CdZn6S7 [R3m, No. 160] | PET-OMat-S+D3(BJ) (machine-learned potential) | shear modulus (Hill average): 29.98 GPa | Young's modulus (Hill average): 79.05 GPa | elastic constant C11: 119.7 GPa | elastic constant C12: 50.19 GPa | elastic constant C13: 44.30 GPa | elastic constant C33: 135.8 GPa
Cs2K2H3Br [Pmmm, No. 47] | PBEsol | shear modulus (Hill average): 4.28 GPa | Young's modulus (Hill average): 11.49 GPa | highest zone-centre vibration of the computed cell: 672.5 cm⁻¹ | Poisson's ratio (Hill average): 0.342 | longitudinal speed of sound in a polycrystal: 2.546 km/s | transverse speed of sound in a polycrystal: 1.248 km/s
ScTiCu4 [P4/mmm] | PET-OMat-S (machine-learned potential) | shear modulus (Hill average): 47.56 GPa | Young's modulus (Hill average): 125.6 GPa | elastic constant C11: 145.3 GPa | elastic constant C12: 120.1 GPa | elastic constant C13: 83.03 GPa | elastic constant C33: 188.4 GPa